Simulation summary

1. CoGe2 (space group Cmce): r2SCAN ΘD (elastic) 425.6 K
2. MgInBr2Cl (space group P4/mmm): PBEsol ΘD (elastic) 229.0 K
3. TiNb2Mo3 (space group Cmm2): PBEsol ΘD (elastic) 380.1 K
4. Hf4N4SO (space group Cmmm): SevenNet-l3i5 (machine-learned potential) ΘD (elastic) 262.1 K
5. In4NPAs2 (space group R3m): HSE06 ΘD (elastic) 261.1 K
6. ordered MgS0.75Te0.25 (space group R3m): PBEsol ΘD (elastic) 278.3 K
7. WRu2Zn (space group P4/mmm): PBEsol ΘD (elastic) 366.8 K
8. Ba3OS2 (space group P-3m1): PBEsol ΘD (elastic) 239.9 K